Computed values

| formula | method | work of separation [J/m²] | shortest distance across [Å] | interface dipole [eV] |
|---|---|---|---|---|
| ilmenite-type CaSnO₃(011̄2) grown on GaS(0001), lattice match 2 | r2SCAN+rVV10 | 0.354 | 3.04 | 0.0815 |